When MgCd₄S₅ (space group I4̄) is calculated with r2SCAN+rVV10 shifted to the HSE06 gap, the computed absorption threshold measured from the band-gap energy is 0.02 eV, the absorption threshold for vertical transitions at α = 10 μm⁻¹ is 3.71 eV, the α_direct at λ = 589 nm is 0.00 per μm and the photovoltaic efficiency limit of a 0.5 μm film from direct optical transitions is 10.3 %.